First-principles data

formula; method; valence offset (film less substrate) [eV]; conduction offset (film less substrate) [eV]
KMgH3(100) on top of MgIn2S4(100); r²SCAN+rVV10 with HSE06 band edges; 0.547; 1.44
CuGaTe2(110) on top of SrAs(10-10); r²SCAN+rVV10 with HSE06 band edges; 0.154; 0.782
I-4 ZnAl2Se4(100) on Pm-3m CsPbF3(100); r²SCAN+rVV10 with HSE06 band edges; -3.13; -2.67
Rb2PtS2(001) on top of CaSb2O6(10-12); r²SCAN+rVV10 with HSE06 band edges; 3.44; 1.05
SbI3(01-12) on top of tetragonal PbTiO3(100); r²SCAN+rVV10 with HSE06 band edges; -0.13; -0.80
SrCaSi(100) on top of Si(111); r²SCAN+rVV10 with HSE06 band edges; -0.16; -0.43
KAs(001) on top of SnO2(110); r²SCAN+rVV10 with HSE06 band edges; 3.45; 1.94
WSe2(0001) on top of MgB7(011); r²SCAN+rVV10 with HSE06 band edges; 0.07; -0.66